Computed values

| Crystal | Space group | Theory | Cell volume V (hexagonal axes) [Å³] | Number of atoms in the cell |
|---|---|---|---|---|
| SmCuO2 | R-3m, rhombohedral | r²SCAN | 197.6 | 12 |